Calculated properties

[r²SCAN] WSb2O6 [No. 2]: electron effective mass m_e* at 4° to [110] = 0.45 m_e, electron effective mass m_e* at 4° to [1−10] = 0.70 m_e
[r²SCAN] CuAuGa2O4 [P-6m2]: wavenumber ν̃ of the most intense IR line = 382 1/cm, I_IR of the strongest band = 2109 km/mol, total IR intensity = 4516 km/mol, ω_LO,max = 757 1/cm
[r2SCAN+U] Fe2O(BO3) [Pmc21]: net magnetic moment μ = 0.00 μ_B/atom
[r²SCAN] Sr3MgAl [Cmcm]: ε_2^inter(3 eV) = 5.1, ε_2^inter(5 eV) = 1.7
[r²SCAN] β-aluminum titanate: phonon mean free path at which the normalized cumulative κ_L reaches 0.5 (BTE with r2SCAN, T = 300 K) = 88.9 nm, relative weight of four-phonon processes in the scattering of heat-conducting phonons at 300 K (r2SCAN Boltzmann transport) = 8.0 %
[r²SCAN] ScZr2Al2 [No. 127]: ρλ along the worst axis = 24.7 ×10⁻¹⁶ Ω m², spin polarization of the current = 17 %
[r2SCAN with HSE06 band edges] Sr6CaZr(BO3)6 [R-3], Be on B's site, in the growth that favours it most: defect formation energy E^f for a mid-gap Fermi level = 0.78 eV
[SevenNet-0 (machine-learned potential)] CuAl2PSe2 [I-4m2]: bulk modulus B_0 = 70 GPa